r2SCAN+SOC run on CuHfPd (space group I4mm, tetragonal) finished: volume = 15.9 Å³ per atom